amorphous Zr73Al27 | r2SCAN meta-GGA (remark: a learned potential made the glass; not converged) | absolute Seebeck coefficient at room temperature: 0.9 μV K⁻¹
glassy N0.5W0.36Si0.14 | r2SCAN meta-GGA (remark: a learned potential made the glass; not converged) | absolute Seebeck coefficient at room temperature: 8.3 μV K⁻¹
glassy Ti0.69N0.31 | r2SCAN meta-GGA (remark: a learned potential made the glass; some cells are partly ordered; not converged) | absolute Seebeck coefficient at room temperature: -0.2 μV K⁻¹
amorphous Ca70Ti20La10 | r2SCAN meta-GGA (remark: a learned potential made the glass; the alloy has partly unmixed; some cells are partly ordered; not converged) | absolute Seebeck coefficient at room temperature: 3.0 μV K⁻¹